Simulation summary

Formula & Symmetry & Method & Logarithmic average phonon frequency ω_log in r2SCAN [meV] & λL (clean limit, r2SCAN) [nm] & Clean-limit coherence length (r2SCAN) [nm] & Superconducting gap variation over the Fermi surface (r2SCAN) [%] & r2SCAN product λ⟨ω²⟩ of EPC constant and mean square phonon frequency [meV²] \\
\hline
In4SeS4 & I4/m & DFT (r2SCAN) & 16.0 & 62 & 753 & 38 & 181 \\